Calculations on Tl3MoF6 in R-3m with hybrid DFT (HSE06) yield a theoretical minimum direct energy gap of 1.84 eV. Calculations on Sc₃CoIn in P6₃/mmc with PET-OMat-S (machine-learned potential) yield a B0 of 66 GPa.